DFT results

* Ca3 In4 O8 [I4/mmm, tetragonal]: DFT (r2SCAN) reflectance contrast between polarisations at 633 nm 23 points, mean imaginary relative permittivity ε″ due to interband transitions in the 800–2500 nm range 1.8, mean absorption cross section per unit volume of a small sphere in water at wavelengths from 700 to 1350 nm 50.6 μm² per μm³, mean absorption cross section per unit volume of a small sphere in water at wavelengths from 400 to 700 nm 2.9 μm² per μm³
* N1 Na2 O5 W2 [P4/mmm, tetragonal]: DFT (r2SCAN) reflectance contrast between polarisations at 633 nm 4 points, mean imaginary relative permittivity ε″ due to interband transitions in the 800–2500 nm range 0.3, mean absorption cross section per unit volume of a small sphere in water at wavelengths from 700 to 1350 nm 39.6 μm² per μm³, mean absorption cross section per unit volume of a small sphere in water at wavelengths from 400 to 700 nm 3.4 μm² per μm³